Simulation summary

Ga2 Rh1 Sn1 [Cmcm]; r2SCAN; unit cell volume (16 atoms) 281.0 Å³
C4 Cr1 [P4/mnc]; HSE06 (remark: doubtful); unit cell volume 97.44 Å³; number of atoms in the cell 10